Simulation summary

r²SCAN+rVV10 predicts that non-crystalline (ZrO2)0.81(Al2O3)0.19 (remark: a learned potential made the glass) has a S_vib(300 K) of 2.06 k_B per atom and a zero-point energy of 74.6 meV/atom.
r²SCAN+rVV10 gives non-crystalline Ge10Sb11Se79 (at.%) (remark: a learned potential made the glass) a S_vib(300 K) of 5.23 k_B per atom and a zero-point energy of 24.9 meV/atom.
r²SCAN+rVV10 predicts that non-crystalline Ge50As17Se24S9 (at.%) (remark: a learned potential made the glass) has a S_vib(300 K) of 4.47 k_B per atom and a zero-point energy of 29.7 meV/atom.
r²SCAN+rVV10 predicts that amorphous In18Ag14Te68 (remark: a learned potential made the glass) has a S_vib(300 K) of 6.05 k_B per atom and a zero-point energy of 16.9 meV/atom.
r²SCAN+rVV10 predicts that non-crystalline Hf0.9Lu0.1O0.78N0.78 (remark: a learned potential made the glass) has a S_vib(300 K) of 2.56 k_B per atom and a zero-point energy of 66.3 meV/atom.
r²SCAN+rVV10 gives amorphous Ta67Hf33 oxide (remark: a learned potential made the glass) a S_vib(300 K) of 2.44 k_B per atom and a zero-point energy of 70.7 meV/atom.
r²SCAN+rVV10 predicts that non-crystalline Hf0.51La0.29Sc0.2O0.7N0.7 (remark: a learned potential made the glass) has a S_vib(300 K) of 2.68 k_B per atom and a zero-point energy of 61.9 meV/atom.
r²SCAN+rVV10 gives non-crystalline (HfO2)0.684(La2O3)0.243(Al2O3)0.072 (remark: a learned potential made the glass) a S_vib(300 K) of 2.66 k_B per atom and a zero-point energy of 63.0 meV/atom.
r²SCAN+rVV10 gives non-crystalline (Al2O3)0.299(PbO)0.299(GeO2)0.208(ZrO2)0.195 (remark: a learned potential made the glass) a S_vib(300 K) of 2.38 k_B per atom and a zero-point energy of 74.9 meV/atom.
r²SCAN+rVV10 predicts that non-crystalline Ge19Te81 (at.%) (remark: a learned potential made the glass) has a S_vib(300 K) of 5.95 k_B per atom and a zero-point energy of 18.5 meV/atom.
DFT-r2SCAN predicts that a-Co65Zr15Fe14B6 (at.%) (remark: a learned potential made the glass) has a S_vib(300 K) of 3.61 k_B per atom and a zero-point energy of 37.5 meV/atom.
r²SCAN+rVV10 gives amorphous Si54Al46 oxide (remark: a learned potential made the glass) a S_vib(300 K) of 1.67 k_B per atom and a zero-point energy of 98.7 meV/atom.
r²SCAN+rVV10 gives non-crystalline (TiO2)0.601(Nb2O5)0.252(Ta2O5)0.147 (remark: a learned potential made the glass) a S_vib(300 K) of 2.24 k_B per atom and a zero-point energy of 73.0 meV/atom.
r²SCAN+rVV10 predicts that non-crystalline As35Sb12Te53 (at.%) (remark: a learned potential made the glass) has a S_vib(300 K) of 5.65 k_B per atom and a zero-point energy of 20.3 meV/atom.
r²SCAN+rVV10 gives non-crystalline 65SiO2·5B2O3·17.6K2O·7.5CaO·4.9MgO (remark: a learned potential made the glass) a S_vib(300 K) of 2.26 k_B per atom and a zero-point energy of 89.9 meV/atom.
DFT-r2SCAN predicts that non-crystalline Cu63Ti14Ni7N16 (at.%) (remark: a learned potential made the glass; the alloy has partly unmixed; some cells are partly ordered) has a S_vib(300 K) of 3.56 k_B per atom and a zero-point energy of 42.2 meV/atom.
r²SCAN+rVV10 predicts that amorphous Si23Sb5S62Te10 (remark: a learned potential made the glass) has a S_vib(300 K) of 3.66 k_B per atom and a zero-point energy of 47.9 meV/atom.
DFT-r2SCAN predicts that amorphous Fe66Nb20B14 (remark: a learned potential made the glass) has a S_vib(300 K) of 3.34 k_B per atom and a zero-point energy of 43.2 meV/atom.
DFT-r2SCAN predicts that a-W70Si30 (remark: a learned potential made the glass) has a S_vib(300 K) of 3.86 k_B per atom and a zero-point energy of 36.9 meV/atom.
r²SCAN+rVV10 predicts that amorphous Si17Se83 (remark: a learned potential made the glass) has a S_vib(300 K) of 4.77 k_B per atom and a zero-point energy of 32.2 meV/atom.
r²SCAN+rVV10 predicts that non-crystalline In2O3–SnO2–Ga2O3–ZnO (75.7 mol% In2O3, 10.8 mol% SnO2, 4.5 mol% Ga2O3, 9 mol% ZnO) (remark: a learned potential made the glass) has a S_vib(300 K) of 2.68 k_B per atom and a zero-point energy of 60.5 meV/atom.
r²SCAN+rVV10 predicts that amorphous In47Ga30Sn23 oxide (remark: a learned potential made the glass) has a S_vib(300 K) of 2.50 k_B per atom and a zero-point energy of 65.5 meV/atom.
DFT-r2SCAN gives amorphous Fe81B12Ni7 (remark: a learned potential made the glass) a S_vib(300 K) of 3.24 k_B per atom and a zero-point energy of 43.5 meV/atom.
r²SCAN+rVV10 predicts that non-crystalline Ge10Sb25Se55S10 (at.%) (remark: a learned potential made the glass) has a S_vib(300 K) of 5.04 k_B per atom and a zero-point energy of 26.1 meV/atom.
r²SCAN+rVV10 gives non-crystalline (SnO2)0.696(WO3)0.217(Al2O3)0.087 (remark: a learned potential made the glass) a S_vib(300 K) of 2.31 k_B per atom and a zero-point energy of 73.6 meV/atom.
r²SCAN+rVV10 gives non-crystalline (In2O3)0.55(WO3)0.248(MgO)0.202 (remark: a learned potential made the glass) a S_vib(300 K) of 2.61 k_B per atom and a zero-point energy of 64.7 meV/atom.
r²SCAN+rVV10 gives amorphous Zr50Hf27La23 oxide (remark: a learned potential made the glass) a S_vib(300 K) of 2.53 k_B per atom and a zero-point energy of 63.5 meV/atom.
r²SCAN+rVV10 gives non-crystalline (Ta2O5)0.517(Al2O3)0.207(GeO2)0.276 (remark: a learned potential made the glass) a S_vib(300 K) of 2.25 k_B per atom and a zero-point energy of 76.9 meV/atom.
r²SCAN+rVV10 gives amorphous Hf44Y31Al25 oxide (remark: a learned potential made the glass) a S_vib(300 K) of 2.31 k_B per atom and a zero-point energy of 70.3 meV/atom.
DFT-r2SCAN predicts that amorphous Fe65Si35 (remark: a learned potential made the glass) has a S_vib(300 K) of 3.13 k_B per atom and a zero-point energy of 44.3 meV/atom.
r²SCAN+rVV10 gives amorphous Si60Zn40 oxide (remark: a learned potential made the glass) a S_vib(300 K) of 2.08 k_B per atom and a zero-point energy of 90.0 meV/atom.
r²SCAN+rVV10 predicts that amorphous Ge50Sn12Te38 (remark: a learned potential made the glass) has a S_vib(300 K) of 5.26 k_B per atom and a zero-point energy of 22.8 meV/atom.